Cs2Rb2PdTe2Cl2 (space group #55) | rev-vdW-DF2 | volume of the unit cell (Z = 2) 623.0 Å³ | volume per atom 34.61 Å³
Ba2Bi2O2S3 (space group #12) | DFT (r2SCAN) | volume of the unit cell 449.8 Å³ | number of atoms in the cell 18 | volume per atom 24.99 Å³
Cs2Au3P2H (space group #166) | r2SCAN+rVV10 | volume of the unit cell (hexagonal axes, 48 atoms) 1334 Å³
InAsO4 (space group #63) | hybrid DFT (HSE06) | volume of the unit cell (24 atoms) 318.0 Å³ | volume per atom 13.25 Å³